Calculated properties

HSE06 predicts that Tc substituting for Mn in Rb2NaMnO4 (P21/m) (1 in 4) (remark: doubtful: the run may have ended in a false, metastable or unconverged electronic or spin state) has a cell spin magnetic moment of 4 μB.
PBEsol gives Mg substituting for Mn in Cs2MnF5 (P4/mmm) (1 in 4) (remark: not the ground state) a cell spin magnetic moment of 11 μB and a largest atomic spin magnetic moment of 3.156 μB.
PBEsol predicts that Cu substituting for Si in SiN2 (Pa-3) (1 in 8) has a cell spin magnetic moment of 1 μB and a largest atomic spin magnetic moment of 0.377 μB.
PBEsol gives a neutral Ni vacancy in Li3SbNi2O6 (C2/m) (36-atom cell) a cell spin magnetic moment of 8 μB and a largest atomic spin magnetic moment of 1.510 μB.